Computed values

When orthorhombic AuRbO₂ (Cmcm) is calculated with r²SCAN, the S_vib(50 K) is 21.6 J/(mol K), the S_vib(100 K) is 50.4 J/(mol K), the S_vib(200 K) is 92.4 J/(mol K), the S_vib(298 K) is 123.2 J/(mol K), the S_vib(600 K) is 185.6 J/(mol K) and the S_vib(1000 K) is 234.8 J/(mol K).
When orthorhombic AlMgYS₄ (Imma) is calculated with r²SCAN, the S_vib(50 K) is 12.6 J/(mol K), the S_vib(100 K) is 49.0 J/(mol K), the S_vib(200 K) is 126.0 J/(mol K), the S_vib(298 K) is 184.8 J/(mol K), the S_vib(600 K) is 299.6 J/(mol K) and the S_vib(1000 K) is 387.1 J/(mol K).
When KMnCl3·2H2O (P-1) is calculated with r2SCAN+U, the S_vib(50 K) is 34 J/(mol K), the S_vib(100 K) is 98 J/(mol K), the S_vib(200 K) is 198 J/(mol K), the S_vib(298 K) is 271 J/(mol K), the S_vib(600 K) is 416 J/(mol K) and the S_vib(1000 K) is 532 J/(mol K).
We ran r²SCAN on RbGa3(SeO3)2F6 (P63mc) and found that its S_vib(50 K) is 50 J/(mol K), its S_vib(100 K) is 131 J/(mol K), its S_vib(200 K) is 292 J/(mol K), its S_vib(298 K) is 419 J/(mol K), its S_vib(600 K) is 693 J/(mol K) and its S_vib(1000 K) is 913 J/(mol K).
When cubic Be₃Cd₄Si₃O₁₂Te (P-43n) is calculated with r²SCAN, the S_vib(50 K) is 44 J/(mol K), the S_vib(100 K) is 129 J/(mol K), the S_vib(200 K) is 290 J/(mol K), the S_vib(298 K) is 426 J/(mol K), the S_vib(600 K) is 741 J/(mol K) and the S_vib(1000 K) is 1010 J/(mol K).
We ran r²SCAN on rhombohedral MoTiC₂ (R3m) and found that its S_vib(50 K) is 0.8 J/(mol K), its S_vib(100 K) is 6.8 J/(mol K), its S_vib(200 K) is 28.4 J/(mol K), its S_vib(298 K) is 51.6 J/(mol K), its S_vib(600 K) is 107.6 J/(mol K) and its S_vib(1000 K) is 155.2 J/(mol K).
When monoclinic C₈H₈CoN₄O₂S₂ (P2₁/c) is calculated with r2SCAN+rVV10, the S_vib(50 K) is 35 J/(mol K), the S_vib(100 K) is 105 J/(mol K), the S_vib(200 K) is 230 J/(mol K), the S_vib(298 K) is 335 J/(mol K), the S_vib(600 K) is 585 J/(mol K) and the S_vib(1000 K) is 825 J/(mol K).
We ran r2SCAN+U on triclinic Ca₃MgFe₂C₆O₁₈ (P-1) and found that its S_vib(50 K) is 27 J/(mol K), its S_vib(100 K) is 123 J/(mol K), its S_vib(200 K) is 327 J/(mol K), its S_vib(298 K) is 495 J/(mol K), its S_vib(600 K) is 879 J/(mol K) and its S_vib(1000 K) is 1215 J/(mol K).
When hexagonal Ba₄OCl₆ (barium oxide chloride) (P6₃mc) is calculated with r2SCAN+rVV10, the S_vib(50 K) is 65 J/(mol K), the S_vib(100 K) is 174 J/(mol K), the S_vib(200 K) is 331 J/(mol K), the S_vib(298 K) is 433 J/(mol K), the S_vib(600 K) is 620 J/(mol K) and the S_vib(1000 K) is 759 J/(mol K).
When tetragonal CoNa₃O₂ (P4₂/mnm) is calculated with r²SCAN, the S_vib(50 K) is 14.4 J/(mol K), the S_vib(100 K) is 49.8 J/(mol K), the S_vib(200 K) is 115.8 J/(mol K), the S_vib(298 K) is 164.4 J/(mol K), the S_vib(600 K) is 260.4 J/(mol K) and the S_vib(1000 K) is 334.8 J/(mol K).
We ran r²SCAN on tetragonal BaCuSi₂O₆ (Chinese purple) (I4₁/acd) and found that its S_vib(50 K) is 20 J/(mol K), its S_vib(100 K) is 58 J/(mol K), its S_vib(200 K) is 131 J/(mol K), its S_vib(298 K) is 192 J/(mol K), its S_vib(600 K) is 330 J/(mol K) and its S_vib(1000 K) is 448 J/(mol K).
When orthorhombic Ga₂MnBa₄S₆F₄ (Cmce) is calculated with r²SCAN, the S_vib(50 K) is 61 J/(mol K), the S_vib(100 K) is 189 J/(mol K), the S_vib(200 K) is 405 J/(mol K), the S_vib(298 K) is 554 J/(mol K), the S_vib(600 K) is 840 J/(mol K) and the S_vib(1000 K) is 1052 J/(mol K).
We ran r2SCAN+U on rhombohedral MnTe₆O₁₃ (R-3) and found that its S_vib(50 K) is 48 J/(mol K), its S_vib(100 K) is 144 J/(mol K), its S_vib(200 K) is 326 J/(mol K), its S_vib(298 K) is 472 J/(mol K), its S_vib(600 K) is 776 J/(mol K) and its S_vib(1000 K) is 1020 J/(mol K).
When monoclinic TlCsI₄ (P2₁/c) is calculated with r2SCAN+rVV10, the S_vib(50 K) is 119.4 J/(mol K), the S_vib(100 K) is 207.0 J/(mol K), the S_vib(200 K) is 305.4 J/(mol K), the S_vib(298 K) is 364.2 J/(mol K), the S_vib(600 K) is 468.0 J/(mol K) and the S_vib(1000 K) is 544.2 J/(mol K).
We ran r²SCAN on tetragonal La₂O (P4/mmm) and found that its S_vib(50 K) is 19.8 J/(mol K), its S_vib(100 K) is 48.9 J/(mol K), its S_vib(200 K) is 90.6 J/(mol K), its S_vib(298 K) is 118.2 J/(mol K), its S_vib(600 K) is 168.9 J/(mol K) and its S_vib(1000 K) is 206.7 J/(mol K).
When monoclinic ordered Cs₀.₅K₀.₅C₂N₃ (C2/c) is calculated with r²SCAN, the S_vib(50 K) is 29.4 J/(mol K), the S_vib(100 K) is 68.4 J/(mol K), the S_vib(200 K) is 122.4 J/(mol K), the S_vib(298 K) is 160.2 J/(mol K), the S_vib(600 K) is 238.8 J/(mol K) and the S_vib(1000 K) is 304.8 J/(mol K).
We ran r2SCAN+U on monoclinic strontium cobalt tungstate (Sr2CoWO6) and found that its S_vib(50 K) is 17 J/(mol K), its S_vib(100 K) is 64 J/(mol K), its S_vib(200 K) is 156 J/(mol K), its S_vib(298 K) is 229 J/(mol K), its S_vib(600 K) is 383 J/(mol K) and its S_vib(1000 K) is 505 J/(mol K).
When hexagonal InPdY (P-62m) is calculated with r²SCAN, the S_vib(50 K) is 17.4 J/(mol K), the S_vib(100 K) is 50.7 J/(mol K), the S_vib(200 K) is 96.3 J/(mol K), the S_vib(298 K) is 125.1 J/(mol K), the S_vib(600 K) is 176.4 J/(mol K) and the S_vib(1000 K) is 214.5 J/(mol K).
When zinc-blende Ge₀.₅Si₀.₅ is calculated with r²SCAN, the S_vib(50 K) is 1.8 J/(mol K), the S_vib(100 K) is 6.7 J/(mol K), the S_vib(200 K) is 16.6 J/(mol K), the S_vib(298 K) is 24.6 J/(mol K), the S_vib(600 K) is 40.6 J/(mol K) and the S_vib(1000 K) is 53.0 J/(mol K).
We ran r²SCAN on rhombohedral Ni₆Nb₇ (R-3m) and found that its S_vib(50 K) is 23 J/(mol K), its S_vib(100 K) is 112 J/(mol K), its S_vib(200 K) is 280 J/(mol K), its S_vib(298 K) is 396 J/(mol K), its S_vib(600 K) is 615 J/(mol K) and its S_vib(1000 K) is 779 J/(mol K).
We ran r²SCAN on monoclinic Ba₂In₂O₅ (barium indium oxide) (C2/m) and found that its S_vib(50 K) is 27.9 J/(mol K), its S_vib(100 K) is 82.8 J/(mol K), its S_vib(200 K) is 179.1 J/(mol K), its S_vib(298 K) is 251.1 J/(mol K), its S_vib(600 K) is 395.1 J/(mol K) and its S_vib(1000 K) is 506.7 J/(mol K).
When orthorhombic PdP₂O₆ (Pmna) is calculated with r²SCAN, the S_vib(50 K) is 11.7 J/(mol K), the S_vib(100 K) is 36.9 J/(mol K), the S_vib(200 K) is 90.0 J/(mol K), the S_vib(298 K) is 138.6 J/(mol K), the S_vib(600 K) is 254.7 J/(mol K) and the S_vib(1000 K) is 357.3 J/(mol K).
We ran r2SCAN+U on Sr2Ni(SeO3)3 (P-1) and found that its S_vib(50 K) is 34 J/(mol K), its S_vib(100 K) is 112 J/(mol K), its S_vib(200 K) is 250 J/(mol K), its S_vib(298 K) is 357 J/(mol K), its S_vib(600 K) is 584 J/(mol K) and its S_vib(1000 K) is 765 J/(mol K).
When rhombohedral Ni₉Mg₂Y (R-3m) is calculated with r²SCAN, the S_vib(50 K) is 20 J/(mol K), the S_vib(100 K) is 94 J/(mol K), the S_vib(200 K) is 240 J/(mol K), the S_vib(298 K) is 346 J/(mol K), the S_vib(600 K) is 546 J/(mol K) and the S_vib(1000 K) is 697 J/(mol K).
We ran r²SCAN on hexagonal Nd₃NaGeS₇ (P6₃) and found that its S_vib(50 K) is 34 J/(mol K), its S_vib(100 K) is 113 J/(mol K), its S_vib(200 K) is 258 J/(mol K), its S_vib(298 K) is 362 J/(mol K), its S_vib(600 K) is 562 J/(mol K) and its S_vib(1000 K) is 712 J/(mol K).
When Sm3WO6(BO3) (P63) is calculated with r²SCAN, the S_vib(50 K) is 21 J/(mol K), the S_vib(100 K) is 74 J/(mol K), the S_vib(200 K) is 182 J/(mol K), the S_vib(298 K) is 274 J/(mol K), the S_vib(600 K) is 475 J/(mol K) and the S_vib(1000 K) is 641 J/(mol K).
When Ba2Bi3 (Immm) is calculated with r2SCAN+rVV10, the S_vib(50 K) is 74.0 J/(mol K), the S_vib(100 K) is 147.0 J/(mol K), the S_vib(200 K) is 230.0 J/(mol K), the S_vib(298 K) is 279.0 J/(mol K), the S_vib(600 K) is 366.0 J/(mol K) and the S_vib(1000 K) is 429.5 J/(mol K).
We ran r2SCAN+U on fresnoite-type V₃Rb₂O₈ and found that its S_vib(50 K) is 48 J/(mol K), its S_vib(100 K) is 118 J/(mol K), its S_vib(200 K) is 237 J/(mol K), its S_vib(298 K) is 326 J/(mol K), its S_vib(600 K) is 517 J/(mol K) and its S_vib(1000 K) is 673 J/(mol K).
When monoclinic SnZrO₄ (C2/c) is calculated with r²SCAN, the S_vib(50 K) is 4.8 J/(mol K), the S_vib(100 K) is 22.8 J/(mol K), the S_vib(200 K) is 67.2 J/(mol K), the S_vib(298 K) is 106.8 J/(mol K), the S_vib(600 K) is 195.6 J/(mol K) and the S_vib(1000 K) is 268.2 J/(mol K).
When orthorhombic MgSr₄Si₂N₆ (Fddd) is calculated with r²SCAN, the S_vib(50 K) is 21 J/(mol K), the S_vib(100 K) is 75 J/(mol K), the S_vib(200 K) is 183 J/(mol K), the S_vib(298 K) is 272 J/(mol K), the S_vib(600 K) is 463 J/(mol K) and the S_vib(1000 K) is 619 J/(mol K).
We ran r2SCAN+U on triclinic VZnSiO₅ (P-1) and found that its S_vib(50 K) is 7.2 J/(mol K), its S_vib(100 K) is 29.6 J/(mol K), its S_vib(200 K) is 83.2 J/(mol K), its S_vib(298 K) is 132.0 J/(mol K), its S_vib(600 K) is 244.0 J/(mol K) and its S_vib(1000 K) is 338.4 J/(mol K).
We ran r²SCAN on monoclinic caesium hydrogen sulphate (CsHSO4) and found that its S_vib(50 K) is 34.3 J/(mol K), its S_vib(100 K) is 73.5 J/(mol K), its S_vib(200 K) is 126.7 J/(mol K), its S_vib(298 K) is 165.2 J/(mol K), its S_vib(600 K) is 252.0 J/(mol K) and its S_vib(1000 K) is 328.3 J/(mol K).